DFT results

## K2NiWO2(PO4)2 (P41212)
r2SCAN+U results
average atomic basin volume of potassium from Bader analysis: 19.7 Å^3
average atomic basin volume of nickel from Bader analysis: 8.8 Å^3
average atomic basin volume of tungsten from Bader analysis: 8.8 Å^3
average atomic basin volume of phosphorus from Bader analysis: 2.8 Å^3
average atomic basin volume of oxygen from Bader analysis: 15.3 Å^3

## Zr2SiGeO8 (I-4m2), +2% (110) biaxial strain, out-of-plane dimension fixed
r2SCAN meta-GGA results
lowest optical phonon frequency at Γ (imaginary shown as negative): 151.2 1/cm
average high-frequency dielectric constant: 4.066
orientationally averaged refractive index in the long-wavelength limit: 2.016

## Y2Rh3Ge (0001) (R-3m), outermost layer a half-occupied layer of Ge, subsurface Y
r2SCAN meta-GGA results
displacement of surface germanium atoms away from the middle of the slab: -0.11 Å

## Fe2OBr2 (Fddd)
HSE06 hybrid DFT results
calculated bandgap: 3.2 eV

## Al2GeS4 (Cccm)
HSE06 hybrid DFT results
ε_inf: 7.24
refractive index: 2.69
birefringence magnitude: 0.226
normal-incidence reflectance below the band gap: 0.210
optical polarizability: 23.6 Å³ per formula unit

## cubic GaN (111)A/Ca2SnO4 (010)
r2SCAN+rVV10 results
ideal work of separation: 2.49 J/m²
closest atomic contact across the interface: 1.86 Å
dipole-induced potential shift at the interface: 0.810 eV

## chalcopyrite copper aluminum telluride (110), outermost layer CuAlTe2, subsurface CuAlTe2
r2SCAN+rVV10 results
displacement of surface aluminum atoms away from the middle of the slab: -0.75 Å
displacement of surface copper atoms away from the middle of the slab: -0.61 Å

## RbEu3F10 (Fm-3m)
r2SCAN meta-GGA results
average atomic basin volume of rubidium from Bader analysis: 24.4 Å^3
average atomic basin volume of europium from Bader analysis: 14.2 Å^3
average atomic basin volume of fluorine from Bader analysis: 14.0 Å^3

## Mn2FePtNi4 (Cmmm)
MACE-MPA-0 (machine-learned potential) results
remark: doubtful: it relaxed to a cell whose proportions differ from the given one's by over 8%
isotropic shear modulus μ (Hill approximation): 77.81 GPa
modulus of elasticity (Hill average): 200.1 GPa
maximum zone-centre phonon frequency ω_max of the modelled cell: 260.0 1/cm
mixing enthalpy with respect to Cmmm Mn3PtNi4 and Cmmm Fe3PtNi4: 24.95 meV atom⁻¹
νH: 0.286
polycrystalline P-wave velocity: 5.076 km s⁻¹

## caesium tungstate (001) (Pnma), outermost layer O, subsurface CsWO, from the bulk band edges
r2SCAN meta-GGA results
CBM depth below vacuum: 1.5 eV

## GdIr2Si2 (P4/nmm)
r2SCAN meta-GGA results
compression modulus: 191 GPa

## Li2UMo2O10 (P-1)
r2SCAN meta-GGA results
cv at 298 K: 0.466 J/(g K)

## Ag2Zr(PO4)2 (P-3)
r2SCAN meta-GGA results
average atomic basin volume of silver from Bader analysis: 21.4 Å^3
average atomic basin volume of zirconium from Bader analysis: 10.0 Å^3
average atomic basin volume of phosphorus from Bader analysis: 2.7 Å^3
average atomic basin volume of oxygen from Bader analysis: 15.0 Å^3

## Ga3PN2 (Cmc21)
PET-MAD-S 1.6 (machine-learned potential) results
average volume per atom: 14 Å³/atom

## Sc2LiAlGa (Pmc21)
WC results
remark: doubtful: it includes the strain energy of another functional's geometry
mixing enthalpy with respect to P4/mbm Sc2LiGa2 and P4/mbm Sc2LiAl2: 0.653 meV atom⁻¹

## VCr2B2 (P4/mbm)
r2SCAN meta-GGA results
EFG Vzz (V): -0.23 ×10²¹ V/m²
(Vxx − Vyy)/Vzz at the V site: 0.00
magnitude of e²qQ/h at the V site: 0.291 MHz
frequency of the uppermost V NQR line: 0.062 MHz
EFG Vzz (Cr): 0.81 ×10²¹ V/m²
(Vxx − Vyy)/Vzz at the Cr site: 0.64

## MgGa2SiAs4 (I-42m), O_{As}, defect formation energy minimized over growth conditions
r2SCAN with HSE06 band edges results
remark: further charges may be stable
defect formation energy with EF halfway between the VBM and CBM: 2.55 eV

## cadmium tetraphosphide (P21/c)
vdW-DF2 results
formation energy per atom: -0.1 eV per atom

## LaPt5Sb (R-3)
r2SCAN meta-GGA results
plasma frequency ωp: 1.75 eV
Fermi velocity vF (rms): 2.37 ×10⁵ m/s
ρ0 × λ: 41.6 ×10⁻¹⁶ Ω m²
ħω_p,min: 1.72 eV
maximum plasma frequency: 1.77 eV
resistivity–mean free path product along the best axis: 41.0 ×10⁻¹⁶ Ω m²

## As2S5 (Fdd2)
PBE0 results
calculated largest eigenvalue gap in the neighborhood of the Fermi level: 3.810 eV
calculated highest occupied to lowest unoccupied eigenvalue gap: 3.810 eV
experimental value: As2S5 (amorphous): optical gap = 2.2 eV (optical absorption edge)

## Gd4Al4O11 (Pm)
r2SCAN meta-GGA results
dNN(Al–O): 1.88 Å
dNN(Gd–O): 2.30 Å

## Nb6WZn (I4/mmm)
r2SCAN+SOC results
average DOS within approximately ±0.2 eV of the Fermi level: 1.044 states/eV per atom

## Y2NiB10 (Pbam)
r2SCAN meta-GGA results
real relative permittivity (n² − k²) at 633 nm: 4.8
optical dielectric constant (imaginary part, 633 nm): 14

## Sr3SeO6 (R-3)
r2SCAN meta-GGA results
electron effective mass: 0.64 m₀